First-principles data

pyrochlore La2Ti2O7 [Fd-3m, No. 227]; DFT-PBE; unit cell volume 1152 Å³; number of atoms in the cell 88
orthorhombic La2TiO5; DFT-r2SCAN; volume of the conventional unit cell (32 atoms) 495.7 Å³; volume per atom 15.49 Å³
SnGeSe2 [R3m]; r2SCAN+rVV10; volume of the unit cell (hexagonal axes) 318.5 Å³; number of formula units Z 3; volume per atom 26.54 Å³
Al3 As1 Ga1 Sb3 [Cm, No. 8]; LAK; unit-cell volume 461.3 Å³; number of atoms in the cell 16
Ca2 H2 Se1 [I4/mmm, No. 139]; DFT-PBEsol; cell volume 162.4 Å³; number of formula units Z 2
Y3ScSb2 [Immm]; r2SCAN+rVV10; volume of the unit cell (12 atoms) 322.0 Å³
As3 In5 Sb2 [R3m, No. 160]; r2SCAN+D3(BJ)+SOC; volume of the unit cell (hexagonal axes) 919.8 Å³; number of formula units Z 3
LaZnGe [P63/mmc]; DFT-PBEsol; volume of the conventional unit cell (6 atoms) 134.0 Å³; volume per atom 22.34 Å³
karrooite (MgTi2O5); DFT-r2SCAN; cell volume V (32 atoms) 363.8 Å³
nickelphosphide (Ni3P); DFT-r2SCAN; volume of the conventional unit cell 340.2 Å³; number of formula units Z 8
Pt1 Si1 Ti1 [Pnma, No. 62]; DFT-r2SCAN; unit cell volume 177.0 Å³; number of formula units Z 4; volume per atom 14.75 Å³
HfTa2Fe3 [P4/mmm]; DFT (LDA); volume of the unit cell 82.67 Å³; number of formula units Z 1
Cs4RbKAs2 [P-6m2]; DFT-r2SCAN; unit-cell volume (8 atoms) 364.6 Å³
IrRu7 [Fm-3m]; MACE-MPA-0 (machine-learned potential); unit cell volume (32 atoms) 450.8 Å³
Ba4 Fe4 O11 [I4/mmm, No. 139]; DFT-r2SCAN; volume of the unit cell 501.6 Å³; number of formula units Z 2
Co1 Fe6 Ni2 Pd3 [C2/m, No. 12]; DFT-r2SCAN; unit cell volume 302.0 Å³; number of atoms in the cell 24; volume per atom 12.58 Å³
CaCdSi [P4/nmm]; DFT-PBEsol; cell volume V 134.5 Å³; number of atoms in the cell 6
Pt2 Ru1 [P63/mmc, No. 194]; r2SCAN+rVV10; unit cell volume 87.36 Å³; number of atoms in the cell 6; volume per atom 14.56 Å³
villiaumite (NaF); revPBE; unit cell volume (8 atoms) 111.3 Å³; volume per atom 13.92 Å³
Au3Zn [P4/mmm]; DFT (LDA); unit cell volume 63.49 Å³; number of atoms in the cell 4; volume per atom 15.87 Å³
ScAl4 [Cmmm]; DFT-r2SCAN; cell volume V (20 atoms) 338.4 Å³
Se1 Te1 W1 [P-6m2, No. 187]; r2SCAN+rVV10; cell volume 138.3 Å³; number of atoms in the cell 6
InGaSe2 [P63mc]; HSE06+D3; unit-cell volume 206.8 Å³; number of formula units Z 2; volume per atom 25.85 Å³
I4 K2 Pt1 [P4/mmm, No. 123]; DFT-PBEsol; unit cell volume (7 atoms) 287.2 Å³; volume per atom 41.02 Å³
WMoRh4 [C2/m]; DFT-r2SCAN; unit cell volume 171.5 Å³; number of formula units Z 2
Fe1 Mn2 Ni1 [P2/m, No. 10]; DFT-PBEsol (remark: doubtful); conventional cell volume (4 atoms) 42.47 Å³; volume per atom 10.62 Å³
N5 Sc4 Ti1 [C2/m, No. 12]; DFT-r2SCAN; cell volume (Z = 2) 218.0 Å³; volume per atom 10.90 Å³
As1 Ge2 Te2 [R-3m, No. 166]; r2SCAN+rVV10; cell volume V (hexagonal axes, Z = 6) 789.0 Å³
Si1 Sn1 [Fmmm, No. 69]; GFN1-xTB (tight binding) (remark: doubtful: it relaxed to a cell whose proportions differ from the given one's by over 8%); cell volume V 444.3 Å³; number of formula units Z 8
Au1 Zn1 Zr2 [Cmmm, No. 65]; PET-OMat-S (machine-learned potential); unit cell volume (Z = 2) 154.3 Å³; volume per atom 19.29 Å³
F1 O7 Sb3 [Cmmm, No. 65]; r2SCAN+rVV10; volume of the unit cell (Z = 2) 260.0 Å³
As1 In3 S4 Zn1 [P1, No. 1]; DFT-HSE06; unit-cell volume 234.6 Å³; number of atoms in the cell 9